Simulation summary

We ran rMGGAC on monoclinic KHBr2 (C2/c, #15) and found that its mean electron mass is 0.44 electron masses.
When trigonal HfP2O6ClF (P3m1, #156) is calculated with LDA (remark: doubtful), the mean electron mass is 1.01 electron masses.
When trigonal ZnBeS2 (P3m1, #156) is calculated with r²SCAN, the mean electron mass is 0.52 electron masses.
We ran r2SCAN+rVV10 on tetragonal Cs4AgAuBr2 (I4/mmm, #139) and found that its mean electron mass is 0.49 electron masses.
When C4H12Ag2N4O8Pt (P21/c) (at 1 GPa) is calculated with r2SCAN+D3(BJ), the mean electron mass is 1.99 electron masses.
When hexagonal gallium monosulfide (P-6m2, #187) is calculated with r2SCAN+rVV10, the mean electron mass is 0.59 electron masses.
When monoclinic Pb2Hf2ZrO8 (C2/m, #12) is calculated with TASK (remark: doubtful), the mean electron mass is 1.60 electron masses.
We ran r2SCAN+U on monoclinic Sr3CuMnO6 (C2/c, #15) and found that its mean electron mass is 11.00 electron masses.
When tetragonal GaRuSbO6 (P42nm, #102) is calculated with r²SCAN, the mean electron mass is 4.00 electron masses.
When trigonal Rb3Pb2CoF9 (P-3m1, #164) is calculated with r2SCAN+U, the mean electron mass is 16.00 electron masses.
We ran PBEsol+D3(BJ) on triclinic C4H5Br3O3 (P-1, #2) (under an applied pressure of 6 GPa) and found that its mean electron mass is 1.24 electron masses.
When triclinic Sr10N4SeS3 (P1, #1) (biaxial ε∥ = -1%, (010) plane) is calculated with HSE03, the mean electron mass is 0.30 electron masses.
When tetragonal Ba2Pb2Cu2TaO8Cl (P4/mmm, #123) is calculated with r²SCAN, the mean electron mass is 1.10 electron masses.
When hexagonal MgCdZnS3 (P63mc, #186) is calculated with HSE12, the mean electron mass is 0.21 electron masses.
When tetragonal Pr2Mn2O3Se2 (I4/mmm, #139) is calculated with r²SCAN, the mean electron mass is 0.86 electron masses.
We ran optPBE-vdW on tetragonal MgZn2Se3 (I-4m2, #119) and found that its mean electron mass is 0.12 electron masses.
When tetragonal KCuGaBO4 (I-4, #82) is calculated with r2SCAN+D4, the mean electron mass is 0.39 electron masses.
We ran r²SCAN on monoclinic ScSe2 (C2/m, #12) and found that its mean electron mass is 0.82 electron masses.
We ran r2SCAN+D3(BJ)-ATM on monoclinic C5H6N4O (P21, #4) and found that its mean electron mass is 4.32 electron masses.
When C10H12Br4O (P21) is calculated with r2SCAN+rVV10, the mean electron mass is 2.50 electron masses.
We ran r²SCAN on LaGaTeO6 (P-31c) and found that its mean electron mass is 0.62 electron masses.
We ran r²SCAN on palmierite-type barium orthovanadate (biaxial ε∥ = -2%, (0001) plane) and found that its mean electron mass is 2.19 electron masses.
We ran HSE06+D3(BJ) on C10H12P2O4 (P-1) and found that its mean electron mass is 1.45 electron masses.
We ran SCAN on tetragonal Ba5Bi2OSe (P4/mmm, #123) and found that its mean electron mass is 0.22 electron masses.